Computed values

SrGd₂O₄ (#62) | r2SCAN | mean linear thermal expansion (100 K): 6.6 ppm/K | mean linear thermal expansion (200 K): 10.1 ppm/K | mean linear thermal expansion (300 K): 11.5 ppm/K | mean linear thermal expansion (400 K): 12.0 ppm/K | mean linear thermal expansion (500 K): 12.3 ppm/K | mean linear thermal expansion (700 K): 12.6 ppm/K
ilmenite-type CaSnO₃ | r2SCAN | mean linear thermal expansion (100 K): 2.2 ppm/K | mean linear thermal expansion (200 K): 5.2 ppm/K | mean linear thermal expansion (300 K): 6.8 ppm/K | mean linear thermal expansion (400 K): 7.6 ppm/K | mean linear thermal expansion (500 K): 8.1 ppm/K | mean linear thermal expansion (700 K): 8.5 ppm/K
YCuS₂ (#19) | r2SCAN | mean linear thermal expansion (100 K): 10.2 ppm/K | mean linear thermal expansion (200 K): 14.0 ppm/K | mean linear thermal expansion (300 K): 15.1 ppm/K | mean linear thermal expansion (400 K): 15.5 ppm/K | mean linear thermal expansion (500 K): 15.7 ppm/K
Zn₈Se₇S (#216) | r2SCAN | mean linear thermal expansion (1000 K): 8.7 ppm/K | mean linear thermal expansion (1300 K): 8.7 ppm/K